Within r2SCAN+U, Mg2FeF6 in P42/mnm, No. 136 is found to have a mean phonon frequency (Mg) of 344 cm-1, a mean phonon frequency (Fe) of 221 cm-1 and a mean phonon frequency (F) of 302 cm-1. Within r²SCAN, Mg2V2O7 in P-1 is found to have a mean phonon frequency (Mg) of 299 cm-1, a mean phonon frequency (V) of 405 cm-1 and a mean phonon frequency (O) of 446 cm-1. Within r²SCAN, low clinoenstatite magnesium metasilicate is found to have a mean phonon frequency (Mg) of 327 cm-1, a mean phonon frequency (Si) of 592 cm-1 and a mean phonon frequency (O) of 527 cm-1. Within r2SCAN+rVV10, defect chalcopyrite cadmium indium telluride is found to have a mean phonon frequency (Cd) of 94 cm-1, a mean phonon frequency (In) of 116 cm-1 and a mean phonon frequency (Te) of 102 cm-1.